Formula & Symmetry & System & Functional & Remark & Debye temperature from elastic constants [K] \\
\hline
Ni6Co8AlRu & I4/mmm & - & PET-OMat-S (machine-learned potential) & - & 475.2 \\
ZnAg2Br2I2 & P1 & - & DFT (PBEsol) & - & 119.3 \\
NiLi3 & P4/mmm & - & HSE06 hybrid DFT & doubtful: it relaxed to a cell whose proportions differ from the given one's by over 8% & 273.8 \\
SnTi6GeN2 & Amm2 & 1/1 SL & SevenNet-0 (machine-learned potential) & - & 407.0 \\
Au8Zn2Mg intermetallic & C2/m & - & r2SCAN meta-GGA & - & 183.9 \\
Cd6SeTe5 & P-4m2 & - & DFT (PBEsol) & - & 163.2 \\
GaInRb2As2H2 & P3m1 & 1/1 SL & PET-OMAD-S (machine-learned potential) & - & 231.1 \\
LaIrGa2 & Cmcm & - & DFT (PBEsol) & - & 200.6 \\
HgMgSi2As4 & I-4 & - & DFT (PBEsol) & - & 278.3 \\
Ba2ScO3Cl & P4/nmm & - & DFT (PBEsol) & - & 342.7 \\
Nb4Ni intermetallic & C2/m & - & DFT (PBEsol) & - & 336.9 \\
Rh2Pt intermetallic & I4/mmm & - & DFT (PBEsol) & - & 419.1 \\
BaFeAsO6 & P312 & - & DFT (PBEsol) & not the ground state & 432.1 \\
CoAlSi (cobalt aluminum silicide) & P2_1/m & - & DFT-LDA & - & 600.1 \\
Zn3Sc2O6 (zinc scandium oxide) & R3m & - & DFT (PBEsol) & - & 479.1 \\
InNaSiF6 & P312 & - & DFT (PBEsol) & - & 207.1 \\
HfRhPtZn intermetallic & I-4m2 & - & DFT (PBEsol) & - & 304.8 \\
Ca3SeC3 & P-6m2 & - & rev-vdW-DF2 & - & 403.4 \\
Ca2PdPt5Al4 intermetallic & Cmmm & - & r2SCAN meta-GGA & - & 346.6 \\
Y2Ni4SnSi3 (yttrium nickel tin silicide) & Amm2 & - & DFT (PBEsol) & - & 387.3 \\
TaNb2Au6Pb3 intermetallic & Cmmm & - & DFT (PBEsol) & - & 164.1 \\
Pb4SSe2Te & C2/m & - & DFT (PBEsol) & - & 201.2 \\
Ag2ZnI4 & I-4 & - & HISS+SOC & - & 113.6 \\
Al2CuS3Br & Cm & - & DFT (PBEsol) & - & 323.4 \\